Computed values

| crystal | space group | system | method | result |
|---|---|---|---|---|
| gittinsite (CaZrSi$_{2}$O$_{7}$) | - | vacancy on the Si sublattice | r²SCAN with HSE06 band edges | 300 K emission peak width (FWHM) for capture of a CBM electron by the -3 charge state 0.79 eV |
| Mn$_{3}$Ni$_{4}$Ga | I4/mmm | - | r2SCAN | wavelength of the dip in reflectivity 420 nm; reflectance at the dip 41 % |